First-principles data

When Cs2ThBr4Cl2 (C2/m, No. 12) is calculated with r2SCAN+rVV10 shifted to the HSE06 gap, the refractive index extrapolated to infinite wavelength is 1.79, the ε∞ is 3.19, the refractive index at 589 nm is 1.82, the long-wavelength birefringence is 0.037, the birefringence (λ = 589 nm) is 0.042 and the Abbe no. is 34.
When a S vacancy (V_{S}) in CuGaTeS (Cc, No. 9) (at the allowed chemical potentials that minimize its formation energy) is calculated with r2SCAN with HSE06 band edges, the E_f(q = +2, EF = E_VBM) is 1.52 eV, the E_f(q = +1, EF = E_VBM) is 2.60 eV, the E_f(q = 0, EF = E_VBM) is 1.70 eV and the E_f(q = -2, EF = E_VBM) is 3.88 eV.
We ran r2SCAN+rVV10 on tetragonal InGaAs2(001) [zincblende (100)] with a fcc Pd(100) overlayer and found that its smallest cross-interface atomic separation is 2.38 Å and its interface dipole potential step ΔV is 0.65 eV.
When ZnCd2Al2S6 (P1, No. 1) is calculated with DFT (r2SCAN) (remark: without LO-TO splitting), the highest optical phonon frequency at Γ is 439 cm^-1.
We ran hybrid DFT (HSE06) on GeClBr (C2/m, No. 12) and found that its calculated energy band gap is 3.32 eV.
When Ca4AsPO (I4mm, No. 107) is calculated with DFT (r2SCAN), the rms vibrational amplitude of oxygen in the c direction at 298 K is 0.152 Å and the rms vibrational amplitude of oxygen in a direction perpendicular to c at 298 K is 0.071 Å.
We ran HSE06+BSE on H-lanthanum borate (remark: doubtful) and found that its binding energy Eb of the lowest-energy direct exciton is 0.925 eV and its BSE refractive index at 589 nm is 1.896. Measurements on LaBO3 (Pnma) find a refractive index of 1.882 (at 589 nm, greatest principal value).
We ran DFT (r2SCAN) on Y2Ag (P-62m, No. 189) (pressurized to 4 GPa) and found that its volumetric strain is -6.045 %.
When PbAg2S2 (I41/amd, No. 141) is calculated with hybrid DFT (HSE06), the calculated energy band gap is 1.81 eV.
When SrC18 (P-62m) is calculated with r2SCAN+rVV10, the reflectance dip wavelength is 460 nm and the dip reflectivity R_dip is 14 %.
We ran AM05 on SrBi2PbO6 (R3, No. 146) (remark: doubtful) and found that its electron band mass is 3.21 m_e.
We ran DFT-PBEsol on Ba substituting for Ca (Ba_{Ca}) in CaYPd4In2 (P-6m2, No. 187) (1 in every 4 substituted) and found that its near-Fermi-level density of states (DOS, window half-width ≈ 0.4 eV) is 0.499 states/eV per atom.
We ran r2SCAN+U on BaVF4 (Cmcm, No. 63) and found that its calculated energy band gap is 2.68 eV.
We ran DFT (r2SCAN) on Cs2LiNd(BO3)2 (Pbcm, No. 57) and found that its average Cs vibrational frequency ωav is 73 cm^-1, its average Li vibrational frequency ωav is 440 cm^-1, its average Nd vibrational frequency ωav is 135 cm^-1, its average B vibrational frequency ωav is 899 cm^-1 and its average O vibrational frequency ωav is 441 cm^-1.
We ran DFT (r2SCAN) on Y4Sc3 (C2/m, No. 12) and found that its plasma energy is 1.94 eV, its √⟨v_F²⟩ is 1.88 ×10⁵ m/s, its figure of merit ρ0λ is 26.8 ×10⁻¹⁶ Ω m², its minimum plasma frequency is 1.20 eV, its maximum plasma frequency is 2.66 eV and its ρλ product along the best axis is 14.6 ×10⁻¹⁶ Ω m².
When Sr2BiCrO6 (C2/m) is calculated with r2SCAN+U, the single-crystal elastic constant C44 is 32.7 GPa, the single-crystal elastic constant C55 is 85.7 GPa, the single-crystal elastic constant C66 is 34.8 GPa, the single-crystal elastic constant C15 is -1.0 GPa, the single-crystal elastic constant C25 is -9.4 GPa and the single-crystal elastic constant C35 is -11.6 GPa.
When LaSc2Ga4 (Immm, No. 71) is calculated with DFT (r2SCAN), the interband imaginary permittivity ε″ at 3 eV is 13 and the interband imaginary permittivity ε″ at 5 eV is 11.
When Nb3VB7 (Cmcm) is calculated with DFT (r2SCAN), the atomic volume is 9.3 Å3/atom.
When IrPdBi6 (R-3, No. 148) is calculated with r2SCAN+rVV10, the N(EF) with SOC is 0.64 per eV per atom.
We ran DFT (r2SCAN) on a disordered solid solution of Zn0.629Sn0.371Se (F-43m, No. 216) (remark: The cell didn't keep the structure that is given, since its atoms moved up to 2.2 Å from their sites, so its values are those of a distorted form) and found that its atomic volume is 25.8 Å3/atom.
When Mg substituting for Cu (Mg_{Cu}) in Cu2BeSiSe4 (I-42m, No. 121) is calculated with r2SCAN with HSE06 band edges, the trap level Et − Ev (1+/0) is 1.65 eV, the trap depth Ec − Et (1+/0) is 0.05 eV, the trap level Et − Ev (0/1−) is 1.66 eV and the trap depth Ec − Et (0/1−) is 0.04 eV.
When Y2TiNbGe2 (P-4m2, No. 115) (at the lattice parameters of Sc2TiNbGe2) is calculated with DFT (r2SCAN), the mean nearest-neighbour distance is 2.743 Å and the mean distance d_avg of the 5 nearest atoms from the Y site is 2.877 Å.
When Ba4IrAg3 (Pm, No. 6) is calculated with DFT (r2SCAN), the average Bader volume of Ba is 31.5 Å^3, the average Bader volume of Ir is 37.4 Å^3 and the average Bader volume of Ag is 34.9 Å^3.
We ran r2SCAN+rVV10 on Sn4As2P (I-42m, No. 121) and found that its atomic volume is 27.6 Å3/atom.